Pd7Ag2 (P-31m)
functional: r2SCAN+rVV10
cell volume V: 136.8 Å³
number of formula units Z: 1
volume per atom: 15.20 Å³